Calculated properties

## Sc6GeSb2Se3 [C2/m]
DFT-r2SCAN results
remark: metallic, and in good metals electrons carry most of the heat
bulk over shear modulus: 1.56
longitudinal sound speed: 5.25 km/s
transverse sound speed: 3.09 km/s
mean sound speed: 3.42 km/s
Debye temperature: 362 K
minimum lattice thermal conductivity: 0.80 W/(m K)

## CaCoIr [Imma]
DFT-r2SCAN results
remark: metallic, and in good metals electrons carry most of the heat
bulk over shear modulus: 2.28
longitudinal sound speed: 4.50 km/s
transverse sound speed: 2.37 km/s
mean sound speed: 2.65 km/s
Debye temperature: 307 K
minimum lattice thermal conductivity: 0.78 W/(m K)